Calculated properties

Crystal & Symmetry & System & Functional & Result \\
\hline
MgRhZn & I4/mmm & (001) surface, 6.8 Å film & DFT (LDA) & calculated energy gap 0.00 eV \\
K3OBr & P4/mbm & - & r2SCAN+rVV10 shifted to the HSE06 gap & refractive index perpendicular to the c axis at 589 nm 1.73; refractive index n_c at 589 nm 1.72 \\
cubic V₆FeAl & Pm3̄ & - & DFT-r2SCAN & mean atomic volume 13.1 Å^3/atom \\
monoclinic Ca₂Rh₃P₂ & C2/m & - & DFT-r2SCAN & single-crystal elastic constant C46 -0.1 GPa \\
monoclinic Sr₂Zr₃O₈ & C2/m & 12 GPa & HSE06+BSE & lowest direct exciton binding energy 0.824 eV; E_X (lowest bright state) 5.040 eV; n at 589 nm including e–h interaction 2.056 \\
AgPd(SO4)2 & P-1 & - & DFT-r2SCAN & E_hull 18 meV per atom; cohesive energy (E_coh) 3.99 eV atom⁻¹; volumetric mass density 4.71 g/cm3 \\
trigonal Eu₂ZnH₆ & P3̄m1 & - & MACE-MPA-0 (machine-learned potential) & elastic stiffness constant C44 51.59 GPa; Poisson's ratio from the Hill-averaged bulk and shear moduli 0.158; polycrystalline longitudinal sound velocity 4.232 km/s; polycrystalline transverse sound velocity 2.699 km/s; Debye temperature derived from elastic moduli 401.8 K \\
monoclinic BaSrNi & P2₁/m & - & r2SCAN+rVV10 & calculated energy gap 0.00 eV \\